Ba2PdPt4Ga3 (space group P-4m2) by r2SCAN meta-GGA -> interband ε2 (0.5 eV) 57, interband ε2 (0.75 eV) 57, interband ε2 (1 eV) 33, interband ε2 (1.25 eV) 23, interband ε2 (1.5 eV) 16, interband ε2 (2 eV) 15